Calculated properties

According to r2SCAN meta-GGA, Al1 Ca1 Ir2 Y1 (No. 44) has an Ir–Al nearest-neighbor distance of 2.52 Å, an Y–Ir nearest-neighbor distance of 2.96 Å and a Ca–Ir nearest-neighbor distance of 2.99 Å.
According to r2SCAN+rVV10, Ca2 Ir1 Si1 (No. 160) has a free-carrier plasma energy without interband screening of 4.48 eV, a minimum unscreened plasma energy over polarizations of 2.95 eV, a ħω of the lowest plasmon of 8.85 eV, a −ε<sub>1</sub>/ε<sub>2</sub> at 633 nm of 0.18, an absorptance averaged over the solar spectrum in the opaque limit of 43 % and a visible light transmittance of a 10 nm film of 42 %.
According to r2SCAN+rVV10, 1L-PtTe<sub>2</sub> in contact with TiN(100) has a rigid work of separation of 0.800 J/m2, a vertical separation d<sub>z</sub> at the interface of 3.008 Å, a contact work function of 2.865 eV and a VL shift on addition of the two-dimensional layer of 1.479 eV.
According to r2SCAN meta-GGA, Cr1 Zr4 (No. 87) has a mean Bader charge on zirconium atoms of 0.26 e and a mean Bader charge on chromium atoms of -1.06 e.
According to r2SCAN+rVV10, P2 Pt1 S6 (No. 146) (at 300 kelvin) has a median speed of heat-carrying phonons along the highest-κ direction of 2.7 km s⁻¹ and a median phonon lifetime (heat-carrying modes, κ<sub>max</sub> direction) of 35 ps.
According to r2SCAN+rVV10, Cl1 F1 Sn1 (No. 62) has a bulk elastic modulus of 21 GPa.
At the r2SCAN meta-GGA level, In2 La1 Pd8 (No. 12) shows a R(450 nm) of 51 %, a R(550 nm) of 54 %, a R(633 nm) of 55 % and a R(650 nm) of 55 %.
According to r2SCAN meta-GGA, O5 Ta1 V1 (No. 85) (at 300 kelvin) has a lattice contribution to the thermal conductivity along a within one grain of size 100 nm of 4.4 W/(m·K), a κ<sub>L</sub> along b in a single 100 nm grain of 4.4 W/(m·K) and a lattice thermal conductivity along the c axis within a single 100 nm grain of 3.6 W/(m·K).
According to r2SCAN meta-GGA, a La<sub>In</sub><sup>×</sup> center in Cu1 In3 La3 Rh2 (No. 157) (27 atoms per supercell) has a density of electronic states g(E) within roughly 0.4 eV on either side of the Fermi level of 0.603 states/eV per atom.
According to DFT-LDA, Al4 As1 P3 (No. 160) has a hole eff. mass (directional harmonic avg.) of 0.336 mₑ.
At the HSE06 hybrid DFT level, As2 In2 K2 O1 (No. 12) shows a Γ-point frequency of the computational cell's topmost phonon branch of 592.5 cm⁻¹.
At the r2SCAN meta-GGA level, Ba3Ge6O12N2 (P-3) shows an energy above the hull (EAH) of 0.0 meV per atom, a cohesive energy E<sub>c</sub> of 5.20 eV atom⁻¹ and a crystallographic density D<sub>x</sub> of 5.10 g/cc.